Calculated properties

Crystal  Space group  Case  Method  Result  experiment
As2 Cd2 Mg1  P-3m1  (0001) face  r2SCAN+rVV10  E_surf 0.73 J m⁻²  -
CuFeO2  R-3  -  r2SCAN+U  K0 38 GPa  CuFeO2 (delafossite): bulk modulus = 156 GPa (powder, 3rd-order Birch-Murnaghan fit to 10 GPa, high-pressure XRD)